{"formula": "Ag12Ti5SnS18", "sg": "P1", "xc": "r²SCAN+rVV10", "net moment per formula unit [μB]": 0.00}
{"formula": "K2La2Ti3O10", "sg": "I4/mmm", "xc": "r2SCAN", "net moment per formula unit [μB]": 0.00}
{"formula": "MnBi2FeO6", "sg": "R-3", "xc": "r2SCAN", "remark": "another spin order may be lower", "net moment per formula unit [μB]": 7.16}
{"formula": "Sr3MgSn3", "sg": "Pmmn", "xc": "r2SCAN", "net moment per formula unit [μB]": 0.00}
{"formula": "NaIrS2", "sg": "P63/mmc", "xc": "r2SCAN", "net moment per formula unit [μB]": 0.00}
{"formula": "PdIn2Se4", "sg": "Imma", "xc": "r²SCAN+rVV10", "net moment per formula unit [μB]": 0.00}
{"formula": "LiFeO2", "sg": "I-42d", "xc": "PBE", "net moment per formula unit [μB]": 0.00}
{"formula": "La5ThAl2", "sg": "Amm2", "xc": "r2SCAN", "net moment per formula unit [μB]": 0.00}